Calculated properties

Al2PtCo3Ir2 in Pmmm ((001)-plane biaxial strain: +1%) was studied in r²SCAN, where its longest distance from Ir to its first shell of neighbours equals 2.736 Å and its strain normal to the (001) plane equals -1.212 %.

NiTiHf2Si4 in Pmm2 was studied in LDA, where its density of states within about 0.2 eV of the Fermi level equals 0.471 states/eV per atom.

Within r2SCAN+rVV10, beta-gallium(III) oxide(010) in C2/m is found to have a surface semilocal ionisation energy of 7.52 eV and a surface semilocal electron affinity of 4.47 eV. In experiments on Ga2O3 (C2/m), the surface electron affinity is 4 eV.

Within Boltzmann equation in r2SCAN+U, TiMnO4 in Cmmm (temperature: 300) (remark: without scattering by spins) is found to have a mean lattice thermal conductivity at 300 K by the Boltzmann equation in r2SCAN+U of 22.59 W/(m K), a lattice thermal conductivity in its worst direction at 300 K by the Boltzmann equation in r2SCAN+U of 17.41 W/(m K) and a ratio of the best direction's lattice thermal conductivity to the worst's at 300 K by the Boltzmann equation in r2SCAN+U of 1.79.

Within HSE06, NiSrGe2(100) in Cmmm (4.1-Å-thick slab) is found to have a calculated band gap of 0.0 eV.

Imm2 Cu2GeTe3(101) on C2/m In2Si2O7(010) was studied in r2SCAN+rVV10 (remark: this method failed a lab check: work of separation), where its work of separation equals 1.12 J/m².

HfZrCoNi in Amm2 (-2% biaxial strain in the (001) plane) was studied in PBEsol, where its volume equals 15 Å³ per atom.

Within HISS, the (110) surface of Ta5Pd in P4/mmm (9.3 Å film) is found to have a work function of 4.7 eV.

KCuGa2Cl8 in P-3 was studied in r²SCAN, where its r2SCAN gap without the coupling equals 2.13 eV.

Within r2SCAN+U, MnBa2F7 in Immm is found to have a formation energy of -3.5 eV per atom.

Within r²SCAN, Pd2ZrSc in P4/mmm is found to have a states at the Fermi level of 0.82 per eV per atom.

Within r²SCAN, AuCoZr4 in P4/mcc is found to have a formation energy of -0.3 eV per atom.